Crystal, Symmetry, Theory, Mean imaginary part of the interband dielectric function from 800 to 2500 nm
Hf3InC2 MAX phase, -, DFT-r2SCAN, 23
tetragonal CaTa2Rh3, P4/mmm, DFT-r2SCAN, 37
orthorhombic V4AlSn, Cmmm, DFT-r2SCAN, 16
hexagonal Mg4IrPdGe2, P-6m2, DFT-r2SCAN, 16
Pd5Cu2Ga, Pbam, DFT-r2SCAN, 52
tetragonal MnFePt6, P4/mmm, DFT-r2SCAN, 42
tetragonal PrCr2Si2C, P4/mmm, DFT-r2SCAN, 34
monoclinic MgRh3Ir2, C2/m, DFT-r2SCAN, 89
tetragonal americium oxybromide, P4/nmm, DFT-r2SCAN, 2.3
Mn6FeRu, Cmmm, DFT-r2SCAN, 38
SrLa2Ir9, R-3m, DFT-r2SCAN, 52
AcPtSn2, Cmcm, DFT-r2SCAN, 26
monoclinic Y4Bi2AsP, P2/m, r²SCAN+rVV10, 10
ZrNb2Tc3, P4/mmm, DFT-r2SCAN, 17
orthorhombic Sr4GaGe3, Pmm2, DFT-r2SCAN, 7.9
hexagonal SrZnSi, P63/mmc, DFT-r2SCAN, 7.8
monoclinic Pd8Cu2Ge, C2/m, DFT-r2SCAN, 54
orthorhombic La3Pd2Pt, Cmmm, DFT-r2SCAN, 9.6
orthorhombic La7Co2Sn3, Cmmm, DFT-r2SCAN, 38
ScRhAu, P63/mmc, DFT-r2SCAN, 22
CeFe2Ge2, I4/mmm, DFT-r2SCAN, 38
Y2Bi, I4/mmm, r²SCAN+rVV10, 17
tetragonal Zr2NbZn, P4/mmm, DFT-r2SCAN, 39
orthorhombic CaNiAl4, Pmma, DFT-r2SCAN, 23
rhombohedral YAu3Al7, R-3c, DFT-r2SCAN, 25
tetragonal Au2AgGe, P4/mmm, DFT-r2SCAN, 39
tetragonal YZn4Ga3, P4/mmm, DFT-r2SCAN, 31
tetragonal YPd14In, P4/mmm, DFT-r2SCAN, 49
orthorhombic LaMgRh, Pnma, DFT-r2SCAN, 37
tetragonal YRh2Au, P4/mmm, DFT-r2SCAN, 28
tetragonal LaCoSi3, I4mm, DFT-r2SCAN, 30
orthorhombic Er2Ni3Si5, Ibam, DFT-r2SCAN, 36